Simulation summary

r²SCAN predicts that Sb substituting for P in a sheet of AgP2VS6 (1 in 4) (remark: not the ground state; doubtful: the reference from which the result counts may be unsound) has a substitution energy of 1.39 eV. r2SCAN+rVV10 predicts that Sr2BiGeS5 (Cmc21) has an elastic constant (C44) of 21.1 GPa, an elastic constant (C55) of 31.4 GPa and an elastic constant (C66) of 28.0 GPa.